## AgMg2AlS4 (I-42m)
r2SCAN results
isochoric heat capacity (50 K): 44.8 J/(mol K)
isochoric heat capacity (100 K): 92.8 J/(mol K)
isochoric heat capacity (200 K): 152.0 J/(mol K)
isochoric heat capacity (298 K): 174.4 J/(mol K)
isochoric heat capacity (600 K): 192.8 J/(mol K)
isochoric heat capacity (1000 K): 196.8 J/(mol K)